Computed values

Within rMS-RPBEl, Ir2Co2PtAl5 in #12 is found to have a density of states within about 0.4 eV of the Fermi energy of 0.347 states/eV per atom.

R-3m PtCoO2(01-12) on Pbam PbZrO3(001) was studied in r²SCAN+rVV10 (remark: this method failed a lab check: work of separation), where its work of separation equals 1.98 J/m².

Ba2Fe3HP6O22 in #2 was studied in r²SCAN+U, where its electron effective mass m* equals 44.00 mₑ.

Na4MnSbO6 in #1 was studied in r²SCAN+U, where its EFG Vzz (Mn) equals -4.03 ×10²¹ V/m², its Mn quadrupolar asymmetry parameter ηQ equals 0.59, its modulus of the manganese nuclear quadrupole coupling e²Qq/h equals 32.2 MHz, its highest NQR transition frequency for Mn equals 9.11 MHz, its EFG Vzz (Sb) equals 6.81 ×10²¹ V/m² and its Sb quadrupolar asymmetry parameter ηQ equals 0.30.